We ran HSE06 on monoclinic B2F7Li (C2/m) and found that its calculated smallest direct gap is 11.04 eV. We ran PBE on tetragonal HfMoNb (P4122) and found that its total magnetic moment per atom is 0.00 μB per atom. We ran r2SCAN on rhombohedral NSSc2 (R-3m) and found that its mean atomic volume is 14.3 Å^3/atom. We ran r2SCAN on CsAgO (I4/mmm) (remark: without LO-TO splitting) and found that its highest-frequency Γ mode without LO–TO splitting is 495 cm-1. We ran PBE on tetragonal FeP (P42/mmc) and found that its crystal density is 5.86 g/cm^3, its decomposition energy (negative if stable) is 422 meV per atom, its cohesive energy is 4.40 eV atom⁻¹ and its DOS at EF is 0.60 per eV per atom. When FeP (orthorhombic, Pnma) is measured, the density is 6.07 g/cm³. We ran r2SCAN on tetragonal BeRe2Si (P4mm) and found that its crystal density is 13.89 g/cm^3, its cohesive energy is 6.19 eV atom⁻¹ and its DOS at EF is 0.17 per eV per atom. When monoclinic LaN2 (C2/c) is calculated with PBE, the ΔHf is -0.87 eV atom⁻¹. When orthorhombic Cs3Pb3SrTl (Cmc21) is calculated with HSE06, the calculated smallest direct gap is 0.93 eV.